Simulation summary

- K2AuCuSe2 [C2/m]: DFT-HSE06 theoretical smallest direct gap 2.424 eV
- cubic U3Si: DFT-r2SCAN elastic tensor component C11 185 GPa, elastic tensor component C12 118 GPa, elastic tensor component C44 137 GPa
- Hf2ZrTaFe8 [P3m1], neutral Fe-on-Hf antisite (next to 12 Fe, 3 Hf and 1 Zr), 36-atom cell: DFT-PBEsol N(E) within ~0.4 eV of E_F 1.112 states/eV per atom, spin polarization around the Fermi energy -13.26 %, total spin magnetic moment of the cell 35.38 μB, maximum local spin moment 2.677 μB
- Ni4Cu3Sn [Pmma]: DFT-r2SCAN volume-normalized absorption cross section of a small nanosphere in water (400–700 nm) 21 μm²/μm³, volume-normalized absorption cross section of a small nanosphere in water (700–1350 nm) 4.6 μm²/μm³